{"compound": "PrOsPO", "space_group": "P4/nmm", "method": "DFT (r2SCAN)", "nearest-neighbour bond length d(Os–P) [angstrom]": 2.34, "nearest-neighbour bond length d(Pr–O) [angstrom]": 2.36}
{"compound": "SmAuSn", "space_group": "P63mc", "method": "DFT (r2SCAN)", "volume per atom [Å^3/atom]": 24}
{"compound": "TlCrBr2F", "space_group": "P4/mmm", "method": "r2SCAN+U+rVV10", "mean Bader atomic volume of thallium [Å^3]": 28.6, "mean Bader atomic volume of chromium [Å^3]": 11.6, "mean Bader atomic volume of bromine [Å^3]": 31.3, "mean Bader atomic volume of fluorine [Å^3]": 14.6}
{"compound": "NiTi2O5", "space_group": "Cmcm", "method": "r2SCAN+U", "linear thermal expansion coefficient αa at 300 K [10⁻⁶/K]": 3.2, "αb (300 K) [10⁻⁶/K]": 8.6, "linear thermal expansion coefficient along the c axis at 300 K [10⁻⁶/K]": 8.6}
{"compound": "Ca2YAgAu2In3", "space_group": "Amm2", "method": "DFT (r2SCAN)", "EFG tensor eigenvalue Vzz for Ag [×10²¹ V/m²]": 4.01, "asymmetry parameter η of the Ag EFG tensor": 0.55}
{"compound": "distorted perovskite SrHfS3", "system": "point defect Eu_Sr", "method": "r2SCAN with HSE06 band edges", "donor level (0/+) above Ev [eV]": 0.95, "donor ionization energy (0/+) [eV]": 1.37}
{"compound": "C7H7BrSe", "space_group": "Pna21", "method": "r2SCAN+rVV10", "EFG tensor eigenvalue Vzz for Se [×10²¹ V/m²]": -53.9, "asymmetry parameter η of the Se EFG tensor": 0.58, "EFG tensor eigenvalue Vzz for Br [×10²¹ V/m²]": 72.9, "asymmetry parameter η of the Br EFG tensor": 0.08, "magnitude of the Br quadrupole coupling constant [MHz]": 544, "frequency of the uppermost Br NQR line [MHz]": 272}
{"compound": "TiPdNiSn", "space_group": "F-43m", "method": "DFT (r2SCAN)", "lowest zone-centre optic mode frequency (negative when imaginary) [1/cm]": 88.92}